compound & symmetry & functional & average Mn spin magnetic moment within the atomic sphere [μ_B] \\
\hline
CaMnRuO$_6$ & P312, trigonal & r²SCAN & 2.40 \\